According to r2SCAN with HSE06 band edges, nickel replacing zinc in monoclinic CaZn3O4 (No. 8) (2a site at x = 0.24, y = 0, z = 0.89, growth conditions giving the lowest defect formation energy) (remark: further charges may be stable) has a defect formation energy at the valence band maximum (q = +1) of -0.91 eV, a defect formation energy at the valence band maximum (q = 0) of 0.69 eV and a defect formation energy at the valence band maximum (q = -1) of 4.23 eV.